Computed values

[DFT-HSE06] Ir3Fe3Cu2 (Cmmm) (remark: another spin order may be lower): total spin moment = 12.60 μB per formula unit
[rev-vdW-DF2] AuICl2 (C2/m, No. 12): total spin moment = 0.00 μB per formula unit